Task: estimate the EAM (force field) result for Al6NiTi (C2).
Answer: unit cell volume (48 atoms) 777.6 Å³

Q: What does r2SCAN meta-GGA give for Mg3La3Cu3As5P (P31m)?
A: The volume of the unit cell (Z = 1) is 330.6 Å³ and the volume per atom is 22.04 Å³.

Task: estimate the r2SCAN meta-GGA result for Ga7GeO12 (R-3).
Answer: volume of the unit cell (hexagonal axes, Z = 3) 612.0 Å³

Q: What does PBEsol+U give for ZnMoN2 (P63/mmc)?
A: The unit-cell volume is 73.82 Å³ and the number of formula units Z is 2.